First-principles data

BaPt4Ge12 (Im-3, #204), (2 1 1) slab, outermost layer Ge, subsurface Ge and BaPt2 and, on the other side, outermost layer Ge, subsurface Ge and Ge | r²SCAN | average surface energy 1.07 J m-2 | half the trace of the mean surface stress tensor (tensile positive) -0.5 N/m
Sc2CuAu2ZnAl2 (P-4m2) | r²SCAN | ħω_p (intraband, unscreened) 4.65 eV | smallest principal Drude plasma energy ħω_p 4.58 eV | first (lowest) plasmon energy 13.90 eV | localized surface plasmon resonance quality factor −ε1/ε2 at 633 nm 0.31 | αs (opaque sample) 43 % | visible light transmittance of a 10 nm film 26 %
Ag2PbPuCl8 (P-1) | r2SCAN+rVV10 | effective mass of holes at an angle of 2° to [110] 0.57 m0 | hole effective mass along c 11 m0 | effective mass of holes at an angle of 4° to [1−10] 16 m0
BaAl(BO3)F2 (P-62c, #190), O-on-F antisite defect | r2SCAN with HSE06 band edges | PL FWHM (300 K, electron capture, initial charge 0) 0.82 eV
HfTiSbSe6 (C2/m) | r2SCAN+rVV10 | ρ_calc 6.05 g/cc | formation energy with respect to competing phases 42 meV per atom | cohesive energy per atom 4.39 eV atom⁻¹
Mg4TaPt5 (P4/mmm, #123) | r²SCAN (remark: metallic, and in good metals electrons carry most of the heat) | Pugh's ratio B/G 2.09 | speed of sound (longitudinal) 4.32 km s⁻¹ | transverse elastic wave velocity vt 2.33 km s⁻¹ | mean acoustic wave velocity 2.61 km s⁻¹ | Debye temp. 310 K | κph,min 0.80 W/mK
RuOClF (Imm2, #44) | r2SCAN+rVV10 | maximum integrated spin magnetization within an atomic sphere 0.57 Bohr magnetons
CoPdAs4 (P2/m, #10) | r²SCAN | real relative permittivity (n² − k²) at 633 nm 16 | ε2 at 633 nm 24
YAm5N6 (C2/m, #12) | r²SCAN | N 2p electron count per atom (filled states) 3.9 | band center ε_2p − EF of occupied N states -2.71 eV
Sb4(AsN2)(N3)11 (P1, #1) | r2SCAN+rVV10 | mean atomic volume 14.6 Å³/atom
MgZrO3 (R3c, #161), Ga dopant on a Zr site | r2SCAN, against HSE06's band edges | acceptor ionization energy 1.52 eV | distance of the deepest charge transition level from the closer band edge 1.52 eV
Sc7BCl12 (R3, #146), (21-31) slab, outermost layer Cl, subsurface Cl and Cl, from the bulk band edges | r²SCAN | surface ionization potential 3.93 eV